First-principles data

Compound	Symmetry	Method	Result
UIrAl	P-62m	SevenNet-l3i5 (machine-learned potential)	unit cell volume (9 atoms) 169.8 Å³; volume per atom 18.87 Å³
BaGaGeH	P3m1	r2SCAN	unit cell volume (Z = 1) 85.11 Å³
O6SiZr2	P2/c	r2SCAN	unit cell volume (36 atoms) 430.9 Å³
CuKTe2	P4/nmm	r2SCAN+rVV10	unit cell volume 229.0 Å³; number of atoms in the cell 8